Computed values

| formula | symmetry | method | Vzz at the Ni nucleus [×10²¹ V/m²] | EFG asymmetry (Ni) | unsigned quadrupole coupling constant (QCC) of Ni [MHz] | highest NQR transition frequency for Ni [MHz] | Vzz at the F nucleus [×10²¹ V/m²] | EFG asymmetry (F) |
|---|---|---|---|---|---|---|---|---|
| rutile F2Ni | P42/mnm | r2SCAN+U | -0.96 | 0.01 | 3.74 | 1.87 | -9.46 | 0.42 |